We ran r2SCAN meta-GGA on SrCaHf2O6 [Pmc21] and found that its volume of the conventional unit cell (20 atoms) is 263.8 Å³ and its volume per atom is 13.19 Å³.
We ran HSE06+D3 on Bi2SeSF2 [P4/nmm] and found that its unit cell volume is 215.4 Å³ and its number of formula units Z is 2.
We ran r2SCAN meta-GGA on CsO8P2Ta [P21/m] and found that its volume of the conventional unit cell (Z = 2) is 412.3 Å³ and its volume per atom is 17.18 Å³.
We ran DFT (PBE) on Cr3FeCo3B7 [Cmcm] and found that its unit-cell volume (56 atoms) is 464.2 Å³ and its volume per atom is 8.290 Å³.
We ran r2SCAN meta-GGA on AlAs and found that its cell volume V is 182.9 Å³, its number of atoms in the cell is 8 and its volume per atom is 22.86 Å³.
We ran TM on YZrP2 [R-3m] and found that its unit cell volume (hexagonal axes, Z = 3) is 239.9 Å³.
We ran PET-OMAD-S (machine-learned potential) on Pb4Se3Te [Pm-3m] and found that its unit cell volume is 238.8 Å³ and its number of formula units Z is 1.
When RhY3Zn2 [P4/mmm] is calculated with DFT (PBEsol), the volume of the unit cell is 126.0 Å³, the number of formula units Z is 1 and the volume per atom is 21.01 Å³.
We ran r2SCAN+rVV10 on CeZn5 [P6/mmm] and found that its conventional cell volume is 102.5 Å³, its number of atoms in the cell is 6 and its volume per atom is 17.08 Å³.
We ran DFT (PBE) on NbP2Ta [P3m1] and found that its volume of the conventional unit cell (4 atoms) is 78.29 Å³.
We ran r2SCAN meta-GGA on C2TaV [P4/mmm] and found that its unit cell volume is 40.69 Å³, its number of atoms in the cell is 4 and its volume per atom is 10.17 Å³.
We ran DFT-LDA on CdO4Sn2Zn [Imm2] and found that its volume of the conventional unit cell (16 atoms) is 255.6 Å³.
We ran PET-OMAD-S (machine-learned potential) on AsBi2Ca4SbZn2 [Cm] and found that its cell volume V is 532.8 Å³ and its number of atoms in the cell is 20.
When Ag3TaS3Se [R3m] is calculated with rMS-RPBEl, the volume of the conventional unit cell (hexagonal axes, 24 atoms) is 696.3 Å³.
When AlGa2InO6 [R3] is calculated with MACE-MPA-0+D3(BJ) (machine-learned potential), the volume of the unit cell (hexagonal axes) is 304.7 Å³ and the number of formula units Z is 3.
When CoY [Cmcm] is calculated with SevenNet-0 (machine-learned potential), the cell volume (8 atoms) is 161.8 Å³.